First-principles data

Formula  Space group  Method  Remark  Result
Dy3Tb5FeAl3  P6_3mc  DFT (PBE)  -  cell volume (24 atoms) 619.7 Å³; volume per atom 25.82 Å³
CuInTe2  R-3m  SevenNet-l3i5 (machine-learned potential)  -  cell volume (hexagonal axes) 304.9 Å³; number of formula units Z 3
Mn10Ge3Si3  P-62m  r2SCAN meta-GGA  -  cell volume 212.5 Å³; number of formula units Z 1
BaP2O4H4  Ccce  BLYP+D3(BJ)  doubtful: it relaxed to a cell whose proportions differ from the given one's by over 8%  cell volume (Z = 4) 540.1 Å³
Li2In2SiS6  Cc  B3LYP  -  cell volume (44 atoms) 1041 Å³
ordered Zn0.6Cd0.4S0.4Te0.6  Cm  DFT (PBEsol)  -  cell volume 528.4 Å³; number of atoms in the cell 20
Ta3O4N  P2_1/m  r2SCAN meta-GGA  -  cell volume 755.8 Å³; number of atoms in the cell 64; volume per atom 11.81 Å³
PtPb3Se2Te2  Pm  r2SCAN meta-GGA  -  cell volume 245.9 Å³; number of atoms in the cell 8; volume per atom 30.74 Å³